First-principles data

Q: What does DFT (r2SCAN) give for orthorhombic LaPd₅Al₂ (Immm, #71)?
A: The bare plasma frequency ωpl is 4.23 eV, the rms band velocity at the Fermi level is 4.94 ×10⁵ m/s, the ρ0λ product is 15.2 ×10⁻¹⁶ Ω m², the lowest Drude plasma frequency is 3.55 eV, the plasma frequency along the direction where it is highest is 5.14 eV and the product of bulk resistivity and mean free path (ρ0λ) along the optimal axis is 11.4 ×10⁻¹⁶ Ω m².

Q: What does DFT (r2SCAN) give for orthorhombic Y₂NiPt₂ (Immm, #71)?
A: The bare plasma frequency ωpl is 3.52 eV, the rms band velocity at the Fermi level is 3.40 ×10⁵ m/s, the ρ0λ product is 15.6 ×10⁻¹⁶ Ω m², the lowest Drude plasma frequency is 3.21 eV, the plasma frequency along the direction where it is highest is 4.04 eV and the product of bulk resistivity and mean free path (ρ0λ) along the optimal axis is 12.6 ×10⁻¹⁶ Ω m².

Task: estimate the DFT (r2SCAN) result for Nb2CoB2 (Immm).
Answer: bare plasma frequency ωpl 3.06 eV, rms band velocity at the Fermi level 3.01 ×10⁵ m/s, ρ0λ product 17.1 ×10⁻¹⁶ Ω m², lowest Drude plasma frequency 2.52 eV, plasma frequency along the direction where it is highest 3.64 eV and product of bulk resistivity and mean free path (ρ0λ) along the optimal axis 12.8 ×10⁻¹⁶ Ω m²

Task: estimate the DFT (r2SCAN) result for rhombohedral Sc₄Au₃Al (R3̄m, #166).
Answer: bare plasma frequency ωpl 3.67 eV, rms band velocity at the Fermi level 4.32 ×10⁵ m/s, ρ0λ product 16.7 ×10⁻¹⁶ Ω m², lowest Drude plasma frequency 2.79 eV, plasma frequency along the direction where it is highest 4.04 eV and product of bulk resistivity and mean free path (ρ0λ) along the optimal axis 14.2 ×10⁻¹⁶ Ω m²

Q: What does DFT (r2SCAN) give for orthorhombic Zr₂Cu₂Al₃ (Cmcm, #63)?
A: The bare plasma frequency ωpl is 2.97 eV, the rms band velocity at the Fermi level is 4.36 ×10⁵ m/s, the ρ0λ product is 26.5 ×10⁻¹⁶ Ω m², the lowest Drude plasma frequency is 2.66 eV, the plasma frequency along the direction where it is highest is 3.46 eV and the product of bulk resistivity and mean free path (ρ0λ) along the optimal axis is 20.7 ×10⁻¹⁶ Ω m².

Q: What does DFT (r2SCAN) give for cubic Sc₆In₂BO (Fm3̄m, #225)?
A: The bare plasma frequency ωpl is 2.18 eV, the rms band velocity at the Fermi level is 2.85 ×10⁵ m/s and the ρ0λ product is 30.3 ×10⁻¹⁶ Ω m².

Task: estimate the DFT (r2SCAN) result for monoclinic Zr₄Rh₃Ge (Pm, #6).
Answer: bare plasma frequency ωpl 2.05 eV, rms band velocity at the Fermi level 2.39 ×10⁵ m/s, ρ0λ product 29.6 ×10⁻¹⁶ Ω m², lowest Drude plasma frequency 1.81 eV, plasma frequency along the direction where it is highest 2.38 eV and product of bulk resistivity and mean free path (ρ0λ) along the optimal axis 22.9 ×10⁻¹⁶ Ω m²

Q: What does DFT (r2SCAN) give for tetragonal La₂RuIr₃Si₄ (P4̄m2, #115)?
A: The bare plasma frequency ωpl is 3.51 eV, the rms band velocity at the Fermi level is 5.18 ×10⁵ m/s, the ρ0λ product is 21.5 ×10⁻¹⁶ Ω m², the lowest Drude plasma frequency is 3.02 eV, the plasma frequency along the direction where it is highest is 4.33 eV and the product of bulk resistivity and mean free path (ρ0λ) along the optimal axis is 15.5 ×10⁻¹⁶ Ω m².

Q: What does DFT (r2SCAN) give for ErNiBC (P4/nmm)?
A: The bare plasma frequency ωpl is 3.51 eV, the rms band velocity at the Fermi level is 5.96 ×10⁵ m/s, the ρ0λ product is 24.8 ×10⁻¹⁶ Ω m², the lowest Drude plasma frequency is 3.50 eV, the plasma frequency along the direction where it is highest is 3.53 eV and the product of bulk resistivity and mean free path (ρ0λ) along the optimal axis is 23.3 ×10⁻¹⁶ Ω m².

Task: estimate the DFT (r2SCAN) result for monoclinic Ca₃Th₂UN₆ (C2/m, #12).
Answer: bare plasma frequency ωpl 1.86 eV, rms band velocity at the Fermi level 2.58 ×10⁵ m/s, ρ0λ product 39.7 ×10⁻¹⁶ Ω m², lowest Drude plasma frequency 1.48 eV, plasma frequency along the direction where it is highest 2.39 eV and product of bulk resistivity and mean free path (ρ0λ) along the optimal axis 26.4 ×10⁻¹⁶ Ω m²

Q: What does DFT (r2SCAN) give for La2Ni4Cu5 (Fmmm)?
A: The bare plasma frequency ωpl is 3.14 eV, the rms band velocity at the Fermi level is 3.76 ×10⁵ m/s, the ρ0λ product is 19.8 ×10⁻¹⁶ Ω m², the lowest Drude plasma frequency is 2.77 eV, the plasma frequency along the direction where it is highest is 3.75 eV and the product of bulk resistivity and mean free path (ρ0λ) along the optimal axis is 14.4 ×10⁻¹⁶ Ω m².

Q: What does DFT (r2SCAN) give for tetragonal La₂Ni₃AgAs₄ (P4̄m2, #115)?
A: The bare plasma frequency ωpl is 3.13 eV, the rms band velocity at the Fermi level is 4.17 ×10⁵ m/s, the ρ0λ product is 22.7 ×10⁻¹⁶ Ω m², the lowest Drude plasma frequency is 2.63 eV, the plasma frequency along the direction where it is highest is 3.35 eV and the product of bulk resistivity and mean free path (ρ0λ) along the optimal axis is 19.3 ×10⁻¹⁶ Ω m².

Task: estimate the DFT (r2SCAN) result for SrPt2Ga (R-3m).
Answer: bare plasma frequency ωpl 4.18 eV, rms band velocity at the Fermi level 5.73 ×10⁵ m/s, ρ0λ product 17.7 ×10⁻¹⁶ Ω m², lowest Drude plasma frequency 3.14 eV, plasma frequency along the direction where it is highest 5.72 eV and product of bulk resistivity and mean free path (ρ0λ) along the optimal axis 10.1 ×10⁻¹⁶ Ω m²

Q: What does DFT (r2SCAN) give for orthorhombic Ta₅Ru₆Pd (Immm, #71)?
A: The bare plasma frequency ωpl is 2.41 eV, the rms band velocity at the Fermi level is 2.63 ×10⁵ m/s, the ρ0λ product is 24.3 ×10⁻¹⁶ Ω m², the lowest Drude plasma frequency is 2.03 eV, the plasma frequency along the direction where it is highest is 2.96 eV and the product of bulk resistivity and mean free path (ρ0λ) along the optimal axis is 14.9 ×10⁻¹⁶ Ω m².

Task: estimate the DFT (r2SCAN) result for orthorhombic Mn₅PdPt₆ (Immm, #71).
Answer: bare plasma frequency ωpl 3.09 eV, rms band velocity at the Fermi level 3.72 ×10⁵ m/s, ρ0λ product 21.1 ×10⁻¹⁶ Ω m², lowest Drude plasma frequency 2.59 eV, plasma frequency along the direction where it is highest 3.79 eV and product of bulk resistivity and mean free path (ρ0λ) along the optimal axis 14.5 ×10⁻¹⁶ Ω m²

Q: What does DFT (r2SCAN) give for trigonal Zr₂CuAuGa₂ (P3m1, #156)?
A: The bare plasma frequency ωpl is 2.33 eV, the rms band velocity at the Fermi level is 3.53 ×10⁵ m/s, the ρ0λ product is 37.9 ×10⁻¹⁶ Ω m², the lowest Drude plasma frequency is 1.86 eV, the plasma frequency along the direction where it is highest is 2.53 eV and the product of bulk resistivity and mean free path (ρ0λ) along the optimal axis is 35.0 ×10⁻¹⁶ Ω m².

Q: What does DFT (r2SCAN) give for tetragonal MgAg₄Au₅ (P4/mmm, #123)?
A: The bare plasma frequency ωpl is 7.35 eV, the rms band velocity at the Fermi level is 11.7 ×10⁵ m/s, the ρ0λ product is 11.1 ×10⁻¹⁶ Ω m², the lowest Drude plasma frequency is 7.12 eV, the plasma frequency along the direction where it is highest is 7.79 eV and the product of bulk resistivity and mean free path (ρ0λ) along the optimal axis is 9.93 ×10⁻¹⁶ Ω m².

Q: What does DFT (r2SCAN) give for orthorhombic Ca₂Ag₃Zn₄ (Fmmm, #69)?
A: The bare plasma frequency ωpl is 5.23 eV, the rms band velocity at the Fermi level is 7.06 ×10⁵ m/s, the ρ0λ product is 13.8 ×10⁻¹⁶ Ω m², the lowest Drude plasma frequency is 5.13 eV, the plasma frequency along the direction where it is highest is 5.32 eV and the product of bulk resistivity and mean free path (ρ0λ) along the optimal axis is 13.5 ×10⁻¹⁶ Ω m².

Q: What does DFT (r2SCAN) give for orthorhombic Y₂Zn₃ (Cmcm, #63)?
A: The bare plasma frequency ωpl is 3.93 eV, the rms band velocity at the Fermi level is 4.36 ×10⁵ m/s, the ρ0λ product is 14.8 ×10⁻¹⁶ Ω m², the lowest Drude plasma frequency is 2.66 eV, the plasma frequency along the direction where it is highest is 4.91 eV and the product of bulk resistivity and mean free path (ρ0λ) along the optimal axis is 9.88 ×10⁻¹⁶ Ω m².

Q: What does DFT (r2SCAN) give for cubic Mn₂Ru (Fd3̄m, #227)?
A: The bare plasma frequency ωpl is 1.92 eV, the rms band velocity at the Fermi level is 1.27 ×10⁵ m/s and the ρ0λ product is 19.5 ×10⁻¹⁶ Ω m².